Computed values

Formula & Space group & System & Theory & Remark & Result \\
\hline
monoclinic ZrVSe$_{4}$ & No. 10 & - & rev-vdW-DF2 & - & N(E) within ~0.2 eV of E$_{F}$ 0.540 states/eV per atom; spin polarization near the Fermi level 71.07 %; maximum site-projected spin moment 1.170 μB \\
Nb6AlGaC2 & Amm2 & +2% biaxial strain in the (010) plane & DFT (PBEsol) & doubtful: the average over energy may be far from the value at the Fermi level itself, and can even change the other way & N(E) within ~0.2 eV of E$_{F}$ 0.448 states/eV per atom \\
tetragonal CrPt$_{6}$Sb & No. 123 & - & r2SCAN meta-GGA & - & N(E) within ~0.2 eV of E$_{F}$ 0.951 states/eV per atom; spin polarization near the Fermi level 46.84 %; maximum site-projected spin moment 3.446 μB \\
YTi2Co3 & P4/mmm & (110) surface, 10.5 Å film & optB86b-vdW & - & N(E) within ~0.2 eV of E$_{F}$ 0.948 states/eV per atom \\